Compound	Symmetry	System	Method	Remark	Result	observed
Ca2 Rh1 Si1	P2$_{1}$/c	-	r2SCAN	the magnetic order is undecided	magnetization M 0.1 μB/atom	-
Nb14 Ti1 V1	P4/mmm	-	r2SCAN	-	shear modulus 34.3 GPa; Young's modulus of elasticity 96.1 GPa; Poisson's ratio ν 0.40; density 8.18 g/cm³; hydrostatic bulk modulus 166 GPa; universal elastic anisotropy (A$_{U}$) 1.1	-
Ba2 La1 O6 Ta1	P2$_{1}$/c	antisite Ba on the La sublattice	HSE06	-	E(1+/1-) - E$_{VBM}$ 1.02 eV; E$_{CBM}$ - E(1+/1-) 4.07 eV	-
BP	F-43m	-	dielectric-dependent hybrid r2SCAN	-	theoretical bandgap energy 2.0 eV	band gap = 2.1 eV (indirect)
O5 Se1 Sr1 Zn1	C2/c	-	PET-OMat-S (machine-learned potential)	-	lowest zone-center optical phonon frequency (negative if imaginary) 33.71 1/cm	-
Cd1 Se2 Zn1	Cm	Se-site vacancy, at (0.93, 0, 0.32), Wyckoff 2a	HSE06	further charges may be stable	E(2+/0) - E$_{VBM}$ 1.27 eV; E$_{CBM}$ - E(2+/0) 0.58 eV	-
Al1 Ga14 In1	Amm2	-	r2SCAN	-	plasma frequency ω$_{p}$ 9.99 eV; square root of the mean-square Fermi velocity 14.2 ×10⁵ m/s; bulk resistivity × electron mean free path 7.31 ×10⁻¹⁶ Ω m²; minimum plasma energy ħω_p 9.55 eV; maximum plasma energy ħω_p 10.67 eV; product of resistivity and electron mean free path along the most favourable axis 6.52 ×10⁻¹⁶ Ω m²	-
AuGeTeO6	C2/c	-	r2SCAN	-	volume per atom 12 Å^3/atom	-
C$_{8}$H$_{7}$BrN$_{2}$	P2$_{1}$/c	-	r2SCAN with spin–orbit coupling	-	spin splitting ΔE$_{VB}$ 0.00 meV; α (VB spin splitting) 0.00 eV Å; SOC-induced conduction-band spin splitting 0.00 meV; spin-splitting parameter α of the conduction band 0.00 eV Å	-
TmPtGe2	Immm	-	r2SCAN	-	bare Drude plasma energy 3.47 eV; minimum unscreened plasma energy over polarizations 2.41 eV; lowest bulk plasmon energy 16.95 eV; solar absorptance α$_{s}$ (opaque) 49 %; fraction of daylight transmitted by a 10-nm-thick film 24 %; spectral width of the indefinite-permittivity range 0.00 eV	-
Hf1 Pt4 Se9 Te1	P3m1	+2.4% (0001) biaxial strain	rVV10	-	lowest zone-center optical phonon frequency (negative if imaginary) 17.71 1/cm	-
Co2 Ge2 Nb1 V1	Pm	-	HSE06	-	theoretical minimum vertical gap between the valence and conduction bands 1.65 eV; theoretical fundamental gap including spin–orbit effects 1.51 eV	-
Fe1 Mn5 Ti6	Immm	-	r2SCAN	-	plasma frequency ω$_{p}$ 4.45 eV; square root of the mean-square Fermi velocity 3.51 ×10⁵ m/s; bulk resistivity × electron mean free path 9.56 ×10⁻¹⁶ Ω m²; minimum plasma energy ħω_p 4.27 eV; maximum plasma energy ħω_p 4.63 eV; product of resistivity and electron mean free path along the most favourable axis 8.36 ×10⁻¹⁶ Ω m²	-
Ni1 O4 V1	Cmcm	-	HSE06	-	highest magnetic moment on any atom 0.85 μ_B; magnetic polarization J 0.18 T; E(lowest non-FM order) − E(FM) 1 meV per magnetic atom	-
Rb2YBiSe4	P2/m	-	r2SCAN+rVV10	-	energy above the hull (EAH) 0.0 meV per atom; atomization energy per atom 3.90 eV atom⁻¹; density 5.27 g/cm³; spin-orbit-corrected formation energy per atom -1.440 eV atom⁻¹	-
Ir2 Nb1 Sr1 Zr1	I$\bar{4}$m2	-	r2SCAN	-	bare Drude plasma energy 3.04 eV; lowest bulk plasmon energy 13.24 eV; solar absorptance α$_{s}$ (opaque) 51 %; fraction of daylight transmitted by a 10-nm-thick film 34 %; spectral width of the indefinite-permittivity range 0.00 eV; absorptive part ε$_{2}$ of the interband dielectric function averaged from 800 to 2500 nm 28	-
Mo2 Ta3 W3	Immm	uniaxial strain ∥ [001]: +2.4%, transverse dimensions constant	WC	-	near-Fermi-level density of states (DOS, window half-width ≈ 0.2 eV) 0.502 states/eV per atom	-
Ba2 Cu1 Pd2	C2/c	-	r2SCAN	-	R at λ = 450 nm 43 %; R at λ = 550 nm 43 %; R at λ = 633 nm 46 %; R at λ = 650 nm 46 %	-
Al1 Dy1 Pt1	Pnma	-	r2SCAN	-	shear modulus 39.9 GPa; Young's modulus of elasticity 108 GPa; Poisson's ratio ν 0.35; density 10.9 g/cm³; hydrostatic bulk modulus 124 GPa; universal elastic anisotropy (A$_{U}$) 0.79	-
TiWMn2	Fm-3m	-	r2SCAN	-	density 10.89 g/cm³; atomization energy per atom 4.86 eV atom⁻¹; total DOS at the Fermi energy 0.25 per eV per atom	-
Cu2 Hg1 S3 Sn1 Te1	Cm	T = 300 K	r2SCAN	-	lattice thermal conductivity 1.5 W/(m·K); lattice thermal conductivity without isotope scattering 1.5 W/(m·K); lattice thermal conductivity including grain-boundary scattering (100 nm grains) 0.95 W/(m·K); thermal diffusivity of the lattice 0.87 mm²/s; constant-volume heat capacity 1.67 MJ/(m³ K); specific-heat-weighted anharmonic phonon linewidth in percent of frequency 3.7	-
iodosyl sulfate (SI$_{2}$O$_{6}$)	C2/c	interstitial Li atom, μ$_{i}$ fixed by the host's decomposition phases	r2SCAN+rVV10 with HSE06 band edges	further charges may be stable	defect formation energy at mid-gap 1.40 eV	-
Ba3LaIrO6	R-3c	-	r2SCAN	-	root-mean-square displacement of Ba along one axis at 298 K 0.082 Å; root-mean-square displacement of La along one axis at 298 K 0.072 Å; root-mean-square displacement of Ir along one axis at 298 K 0.062 Å; root-mean-square displacement of O along one axis at 298 K 0.090 Å	-
Bi1 C1 Sc2 Y1	P4/mmm	-	r2SCAN	-	carbon electric field gradient (V$_{zz}$) 0.19 ×10²¹ V/m²; quadrupole asymmetry parameter for carbon 0.00; bismuth electric field gradient (V$_{zz}$) 22.3 ×10²¹ V/m²; quadrupole asymmetry parameter for bismuth 0.00; Bi NQCC (absolute value) 228 MHz; highest NQR transition frequency for Bi 38.0 MHz	-
Ag1 Ga1 La2 Ru1	P2$_{1}$/m	-	r2SCAN	-	formation energy from the elements -0.4 eV atom⁻¹	-
Hf1 Nb1 Te4	C2/m	-	r2SCAN+rVV10	-	shortest Nb–Te bond length 2.82 Å; shortest Hf–Te bond length 2.86 Å	-
Ti5 W1	R32	-	EAM (force field)	-	lowest zone-center optical phonon frequency (negative if imaginary) 102.3 1/cm	-
Ir3 Mn1	I4/mmm	-	r2SCAN with spin–orbit coupling	-	Mn orbital magnetic moment (spin quantization axis along c) 0.066 μ_B	-
FeB-type hafnium monosilicide	Pnma	-	HSE06 with spin–orbit coupling	-	Seebeck coefficient S$_{a}$ of the undoped material at 300 K -23 uV/K; Seebeck coefficient S$_{a}$ of the undoped material at 600 K -30 uV/K; Seebeck coefficient S$_{a}$ of the undoped material at 900 K -29 uV/K; intrinsic Seebeck coefficient along the b axis at 300 K -17 uV/K; intrinsic Seebeck coefficient along the b axis at 600 K -23 uV/K; intrinsic Seebeck coefficient along the b axis at 900 K -23 uV/K	-
Mg3N2	Ia-3	-	Boltzmann equation in r2SCAN	-	fraction of the phonon thermal conductivity carried by interband tunneling at 300 K (r2SCAN BTE) 7.22 %; max-to-min anisotropy ratio of the phonon thermal conductivity at 300 K from r²SCAN BTE calculations 1.00; κ$_{lat}$ along the lowest-conductivity axis (T = 300 K, r²SCAN) 14.5 W/(m·K); mean fractional phonon linewidth at T = 300 K from r²SCAN Boltzmann transport calculations 1.07 %; lattice thermal conductivity (κ$_{xx}$ + κ$_{yy}$ + κ$_{zz}$)/3 at 300 K (r2SCAN, BTE) 14.47 W/(m·K)	-
tetragonal barium orthostannate (001) deposited on monoclinic V$_{2}$Se$_{9}$ (110)	-	-	r2SCAN+rVV10 with HSE06 band edges	-	hole barrier from Ba$_{2}$SnO$_{4}$ into V$_{2}$Se$_{9}$ -0.44 eV; electron barrier from V$_{2}$Se$_{9}$ into Ba$_{2}$SnO$_{4}$ 2.45 eV	-
Ba8P3NI4	R-3m	-	r2SCAN+rVV10	-	mean Bader charge on barium atoms 1.35 e; mean Bader charge on phosphorus atoms -1.87 e; mean Bader charge on nitrogen atoms -1.91 e; mean Bader charge on iodine atoms -0.81 e	-